Calculated properties

monoclinic AuO4Ta (C2/c, no. 15)
functional: DFT (r2SCAN)
volume of the conventional unit cell (24 atoms): 323.0 Å³

monoclinic C2Cr2MoTa (Pm, no. 6)
functional: rMS-RPBEl
unit cell volume: 68.77 Å³
number of atoms in the cell: 6

tetragonal Be2CaN2 (I4/mcm, no. 140)
functional: DFT (PBEsol)
volume of the unit cell (20 atoms): 206.2 Å³

trigonal ordered In0.5Al0.5N (P3m1, no. 156)
functional: DFT (r2SCAN)
volume of the unit cell: 51.69 Å³
number of atoms in the cell: 4
volume per atom: 12.92 Å³

Li2ZnSnTe4 (I-42m)
functional: r2SCAN+rVV10
volume of the unit cell (Z = 2): 489.0 Å³

rhombohedral Fe6GaSc7 (R-3, no. 148)
functional: DFT (r2SCAN)
cell volume V (hexagonal axes, Z = 3): 729.5 Å³

NaCl-type lanthanum monotelluride
functional: r2SCAN+rVV10
volume of the unit cell: 270.6 Å³
number of formula units Z: 4
volume per atom: 33.82 Å³

tetragonal CCr4N (I-4m2, no. 119)
functional: MACE-MPA-0 (machine-learned potential)
cell volume V: 116.6 Å³
number of formula units Z: 2

orthorhombic GeSi3Sn2 (Imm2, no. 44)
functional: DFT (PBE)
volume of the conventional unit cell: 307.5 Å³
number of formula units Z: 2
volume per atom: 25.63 Å³

tetragonal CuH4Li2 (I4/mmm, no. 139)
functional: DFT (r2SCAN)
cell volume (14 atoms): 112.7 Å³

KPdO6Br (P312)
functional: DFT-LDA
unit-cell volume: 123.5 Å³
number of atoms in the cell: 9
volume per atom: 13.72 Å³

orthorhombic Ge2Si2TiW (F222, no. 22)
functional: DFT (r2SCAN)
unit cell volume: 350.6 Å³
number of formula units Z: 4